{"compound": "LaAl2Si2", "space_group": "P-3m1, #164", "system": "(10-11)-oriented surface", "method": "DFT (r2SCAN)", "electron work function [eV]": 3.37}
{"compound": "Li4RhH4", "space_group": "I4/m, #87", "system": "(001)-oriented surface", "method": "DFT (PBEsol)", "electron work function [eV]": 3.14}
{"compound": "CeIr2", "space_group": "Fd-3m, #227", "system": "(111)-oriented surface, half a layer of Ir termination above Ce", "method": "DFT (r2SCAN)", "electron work function [eV]": 3.05}
{"compound": "HfNb2Mo", "space_group": "Fm-3m", "system": "(210) surface", "method": "DFT (r2SCAN)", "electron work function [eV]": 3.85}
{"compound": "RuSb", "space_group": "Pnma, #62", "system": "(101)-oriented surface", "method": "DFT (r2SCAN)", "electron work function [eV]": 4.69}
{"compound": "NdCo12B6", "space_group": "R-3m, #166", "system": "(02-21)-oriented surface, Nd termination above 2 Co", "method": "DFT (r2SCAN)", "electron work function [eV]": 3.57}
{"compound": "Nb2O3", "space_group": "C2/c", "system": "(10-1) surface", "method": "DFT (r2SCAN)", "electron work function [eV]": 3.33}
{"compound": "LuCo3Be2", "space_group": "P6/mmm, #191", "system": "(11-22)-oriented surface", "method": "DFT (r2SCAN)", "electron work function [eV]": 4.09}